Calculated properties

Within HSE06, a N(Al) center in cubic Al3GaN4 (P-43m) is found to have an E(−/2−) - E_VBM of 4.12 eV and an E_CBM - E(−/2−) of 0.51 eV.
A (11-20) slab of rhombohedral PdFeLa2O6 (R-3) (8.5 Å film) was studied in PBEsol (remark: not the ground state), where its surface energy per unit area equals 0.70 J/m^2.